Simulation summary

Cd1 Mn2 Si1 [P4/mmm] | DFT-HSE06 (remark: doubtful) | unit cell volume 68.10 Å³ | number of formula units Z 1
Rb5PF2 [P4/mmm] | PET-MAD-S 1.6 (machine-learned potential) (remark: doubtful: it relaxed to a cell whose proportions differ from the given one's by over 8%) | unit cell volume 280.6 Å³ | number of formula units Z 1 | volume per atom 35.08 Å³
CuGa3Se5 [P1] | r²SCAN+rVV10 | unit cell volume 207.4 Å³ | number of formula units Z 1
Y2ScCu [P4mm] | DFT (LDA) | unit cell volume 90.61 Å³ | number of formula units Z 1 | volume per atom 22.65 Å³
L12 Fe3Pt [Pm-3m] | AM05 | unit cell volume (4 atoms) 47.56 Å³
Co1 Mn3 [P6_3/mmc] | PET-OMat-S (machine-learned potential) | unit cell volume (Z = 2) 84.78 Å³ | volume per atom 10.60 Å³
BiSb [R-3m] | DFT-r2SCAN | unit cell volume (hexagonal axes, 12 atoms) 412.1 Å³
silver indium selenide [R-3m] | mBEEF | unit cell volume (hexagonal axes) 274.8 Å³ | number of formula units Z 3
Ba2 H6 Ru1 [Fm-3m] | DFT-r2SCAN | unit cell volume (Z = 4) 518.0 Å³ | volume per atom 14.39 Å³
Ag1 Ga2 In2 Li2 Na1 S8 [C2] | DFT-r2SCAN | unit cell volume (32 atoms) 728.3 Å³
B2 ScIr | PBE0 | unit cell volume 32.92 Å³ | number of formula units Z 1
Ge3 La2 Zn6 [P-62m] | DFT-r2SCAN | unit cell volume (11 atoms) 210.9 Å³